Q: What does DFT (r2SCAN) give for Ga₃O₃N (No. 6)?
A: The energy above hull (E_hull) is 71 meV/atom, the energy of cohesion is 4.72 eV per atom and the crystallographic density Dx is 5.01 g cm⁻³.

Q: What does DFT (r2SCAN) give for Li4AlRh3O8 (R-3m)?
A: The energy above hull (E_hull) is 5 meV/atom, the energy of cohesion is 4.87 eV per atom and the crystallographic density Dx is 5.62 g cm⁻³.

Q: What does r2SCAN+U+rVV10 give for Cu₅AsBr₁₂ (No. 12)?
A: The energy above hull (E_hull) is 29 meV/atom and the crystallographic density Dx is 4.98 g cm⁻³.

Task: estimate the r2SCAN+U result for barium cobalt uranium oxide (Ba₂CoUO₆) (No. 225).
Answer: energy above hull (E_hull) 0.0 meV/atom and crystallographic density Dx 7.50 g cm⁻³

Q: What does r2SCAN+U+rVV10 give for Ti₃TeI₄Br₃ (No. 156)?
A: The energy above hull (E_hull) is 26 meV/atom, the crystallographic density Dx is 4.76 g cm⁻³ and the spin-orbit-corrected formation energy per atom is -1.056 eV per atom.

Q: What does r2SCAN+U give for silver copper iron oxide (AgCuFe₂O₄) (No. 187)?
A: The energy above hull (E_hull) is 59 meV/atom and the crystallographic density Dx is 6.03 g cm⁻³.

Q: What does r2SCAN+rVV10 give for C₁₉H₁₇ClO₂ (No. 2)?
A: The energy above hull (E_hull) is 188 meV/atom, the energy of cohesion is 5.07 eV per atom and the crystallographic density Dx is 1.42 g cm⁻³.

Q: What does r2SCAN+rVV10 give for C₅H₂Cl₃N (No. 14)?
A: The energy above hull (E_hull) is 213 meV/atom, the energy of cohesion is 4.80 eV per atom and the crystallographic density Dx is 1.92 g cm⁻³.